- LiBa₄CuO₄(CO₃)₂ (I4̄2m): DFT (r2SCAN) 298 K rms displacement ⟨u_c²⟩^(1/2) of carbon atoms 0.091 Å, rms vibrational amplitude of carbon in a direction perpendicular to c at 298 K 0.092 Å, 298 K rms displacement ⟨u_c²⟩^(1/2) of oxygen atoms 0.125 Å, rms vibrational amplitude of oxygen in a direction perpendicular to c at 298 K 0.115 Å
- rubidium germanium tribromide (Pna2₁): r²SCAN+rVV10 RMS atomic displacement (Rb, a axis, 298 K) 0.206 Å, RMS atomic displacement (Rb, b axis, 298 K) 0.228 Å, 298 K rms displacement ⟨u_c²⟩^(1/2) of rubidium atoms 0.200 Å, RMS atomic displacement (Ge, a axis, 298 K) 0.155 Å, RMS atomic displacement (Ge, b axis, 298 K) 0.160 Å, 298 K rms displacement ⟨u_c²⟩^(1/2) of germanium atoms 0.159 Å
- Al₂MoO₆ (P4₂/mnm): DFT (r2SCAN) 298 K rms displacement ⟨u_c²⟩^(1/2) of aluminum atoms 0.053 Å, rms vibrational amplitude of aluminum in a direction perpendicular to c at 298 K 0.067 Å, 298 K rms displacement ⟨u_c²⟩^(1/2) of molybdenum atoms 0.047 Å, rms vibrational amplitude of molybdenum in a direction perpendicular to c at 298 K 0.058 Å, 298 K rms displacement ⟨u_c²⟩^(1/2) of oxygen atoms 0.062 Å, rms vibrational amplitude of oxygen in a direction perpendicular to c at 298 K 0.067 Å
- CsFe₂Se₃ (Cmcm): r²SCAN+rVV10 RMS atomic displacement (Cs, a axis, 298 K) 0.149 Å, RMS atomic displacement (Cs, b axis, 298 K) 0.162 Å, 298 K rms displacement ⟨u_c²⟩^(1/2) of cesium atoms 0.141 Å, RMS atomic displacement (Fe, a axis, 298 K) 0.117 Å, RMS atomic displacement (Fe, b axis, 298 K) 0.137 Å, 298 K rms displacement ⟨u_c²⟩^(1/2) of iron atoms 0.097 Å
- Cs3ZnCl5 (I4/mcm): r²SCAN+rVV10 298 K rms displacement ⟨u_c²⟩^(1/2) of cesium atoms 0.168 Å, rms vibrational amplitude of cesium in a direction perpendicular to c at 298 K 0.160 Å, 298 K rms displacement ⟨u_c²⟩^(1/2) of zinc atoms 0.132 Å, rms vibrational amplitude of zinc in a direction perpendicular to c at 298 K 0.155 Å, 298 K rms displacement ⟨u_c²⟩^(1/2) of chlorine atoms 0.173 Å, rms vibrational amplitude of chlorine in a direction perpendicular to c at 298 K 0.176 Å
- Sr₃CdIrO₆ (R3̄c): DFT (r2SCAN) 298 K rms displacement ⟨u_c²⟩^(1/2) of oxygen atoms 0.083 Å, rms vibrational amplitude of oxygen in a direction perpendicular to c at 298 K 0.086 Å
- MnN4H8Cl2 (C2/m): r²SCAN+rVV10 RMS atomic displacement (Mn, a axis, 298 K) 0.139 Å, RMS atomic displacement (Mn, b axis, 298 K) 0.137 Å, 298 K rms displacement ⟨u_c²⟩^(1/2) of manganese atoms 0.108 Å, RMS atomic displacement (N, a axis, 298 K) 0.149 Å, RMS atomic displacement (N, b axis, 298 K) 0.137 Å, 298 K rms displacement ⟨u_c²⟩^(1/2) of nitrogen atoms 0.119 Å
- NaAg₃O₂ (Ibam): DFT (r2SCAN) RMS atomic displacement (Na, a axis, 298 K) 0.131 Å, RMS atomic displacement (Na, b axis, 298 K) 0.119 Å, 298 K rms displacement ⟨u_c²⟩^(1/2) of sodium atoms 0.107 Å, RMS atomic displacement (Ag, a axis, 298 K) 0.135 Å, RMS atomic displacement (Ag, b axis, 298 K) 0.139 Å, 298 K rms displacement ⟨u_c²⟩^(1/2) of silver atoms 0.122 Å
- ZnInCrSe4 (Imma): DFT (r2SCAN) RMS atomic displacement (Zn, a axis, 298 K) 0.103 Å, RMS atomic displacement (Zn, b axis, 298 K) 0.113 Å, 298 K rms displacement ⟨u_c²⟩^(1/2) of zinc atoms 0.105 Å, RMS atomic displacement (In, a axis, 298 K) 0.113 Å, RMS atomic displacement (In, b axis, 298 K) 0.099 Å, 298 K rms displacement ⟨u_c²⟩^(1/2) of indium atoms 0.110 Å
- BaMo₂O₅(SeO₃)₂ (Cmc2₁): DFT (r2SCAN) RMS atomic displacement (Ba, a axis, 298 K) 0.097 Å, RMS atomic displacement (Ba, b axis, 298 K) 0.120 Å, 298 K rms displacement ⟨u_c²⟩^(1/2) of barium atoms 0.109 Å, RMS atomic displacement (Mo, a axis, 298 K) 0.078 Å, RMS atomic displacement (Mo, b axis, 298 K) 0.102 Å, 298 K rms displacement ⟨u_c²⟩^(1/2) of molybdenum atoms 0.097 Å
- Nb₂CP (P6₃/mmc): DFT (r2SCAN) 298 K rms displacement ⟨u_c²⟩^(1/2) of niobium atoms 0.050 Å, rms vibrational amplitude of niobium in a direction perpendicular to c at 298 K 0.054 Å, 298 K rms displacement ⟨u_c²⟩^(1/2) of carbon atoms 0.065 Å, rms vibrational amplitude of carbon in a direction perpendicular to c at 298 K 0.061 Å, 298 K rms displacement ⟨u_c²⟩^(1/2) of phosphorus atoms 0.054 Å, rms vibrational amplitude of phosphorus in a direction perpendicular to c at 298 K 0.059 Å